Calculated properties

## CsZnAs [P-6m2]
DFT-PBEsol results
cell volume (3 atoms): 89.37 Å³